DFT results

LAK gives AuAl8 (space group I4/mmm) an electronic density of states near the Fermi level (within about 0.2 eV) of 0.300 states/eV per atom. HSE predicts that the Cl_i defect in a-Sn33.33O66.67 (mean over sites) (remark: this method failed its lab check; a learned potential made the glass) has an effective Hubbard U in charge state 0 of -0.68 eV. r²SCAN predicts that the NbPS(001) surface (space group Immm) (S-terminated, with Nb beneath) has a surface energy σ of 1.3 J/m². MACE-MPA-0 (machine-learned potential) predicts that LiMgWPd9 (space group I4/mmm) has a Voigt–Reuss–Hill shear modulus of 59.26 GPa, a VRH Young's modulus of 154.8 GPa, a highest Γ-point phonon frequency of the simulation cell of 313.6 1/cm, a ΔH_mix relative to Mg2WPd9 (P4/mmm) and Li2WPd9 (P4/mmm) of 0.293 meV per atom, a Poisson's ratio (Voigt–Reuss–Hill average) of 0.306 and a longitudinal wave speed cL in a polycrystal of 4.481 km/s. r²SCAN gives Y2Sc4Al3N3 (space group C2/c) a nearest-neighbour bond length d(Sc–N) of 2.18 angstrom, a nearest-neighbour bond length d(Y–N) of 2.50 angstrom and an Al–Al nearest-neighbor distance of 2.84 angstrom. r²SCAN predicts that LaMnPt2 (space group R-3m) has a logarithmic volume derivative of the magnetic moment of 0.24 and a bulk modulus −V(∂P/∂V) of 103 GPa. r²SCAN predicts that SrMgCu2Ge2 (space group P-3m1) has a principal component of the electric field gradient at the strontium site of -1.28 ×10²¹ V/m², an asymmetry parameter of the electric field gradient at Sr of 0.00, a Sr quadrupolar coupling magnitude of 9.43 MHz, a position of the highest-frequency peak in the strontium NQR spectrum of 1.57 MHz, a principal component of the electric field gradient at the magnesium site of 0.49 ×10²¹ V/m² and an asymmetry parameter of the electric field gradient at Mg of 0.00. HSE gives KP3 (space group R3) a heat of formation of -0.4 eV/atom. GGA-PBEsol predicts that Ba4TeSe3 (space group R-3m) has a calculated direct gap Eg,dir of 1.817 eV. r2SCAN+rVV10 gives ScSnTe3 (space group P21/m) an interband ε2 at 0.5 eV of 4.1, an interband ε2 at 0.75 eV of 11, an interband ε2 at 1 eV of 14, an interband ε2 at 1.25 eV of 11, an interband ε2 at 1.5 eV of 11 and an interband ε2 at 2 eV of 9.7. r2SCAN with HSE06 band edges predicts that the V_Sn defect in BeSnAsP (space group I2_12_12_1) has an E_ZPL (electron capture, initial charge +1) of 1.22 eV, an E_rel (e⁻ capture at q = +1) of 0.27 eV, a mean phonon energy ħω for electron capture at q = +1 of 27 meV, a HR factor S, lower limit (e⁻ capture, charge state +1) of 9.8, a classical ΔEb for nonradiative electron capture at charge +1 of 0.86 eV and a free-to-bound emission peak (radiative electron capture, initial q = +1) of 0.96 eV. HSE gives the (S_As–Se_As) defect complex in GaAs (remark: the host may rearrange around S_As–Se_As(0); shallow levels aren't counted) a min. stable charge state of 0 e. r2SCAN+rVV10 shifted to the HSE06 gap gives Cs2MgCdP2 (space group P-4m2) a calculated absorption onset relative to the band gap of 0.27 eV, a direct optical absorption onset E_onset at 10 μm⁻¹ of 2.89 eV, a coefficient of direct absorption for 589 nm light of 1.4 per μm and a maximum theoretical PV efficiency for a 0.5-micrometer-thick absorber (direct absorption only) of 22.6 %. r2SCAN+rVV10 gives amorphous 65.3Al2O3–34.7SiO2 (mol%) (remark: a learned potential made the glass) a dens. of 3.030 g/cm^3, a modulus of elasticity of 134.455 GPa, an average coordination number of the cations of 4.439, an avg. bond length of 1.780 angstrom and a formation energy per atom (E_form) of -3.144 eV/atom. r2SCAN+U gives Ca2CoPtO6 (space group P-1) a heat of formation of -1.9 eV/atom. HSE06+D3(BJ) predicts that 1T-SnSe2 (+2% uniaxial strain along [0001]) has a calculated direct gap Eg,dir of 1.868 eV. As measured, unstrained SnSe2 (CdI2 type (C6), P-3m1) has a smallest direct gap of 1.62 eV (direct transition, optical absorption).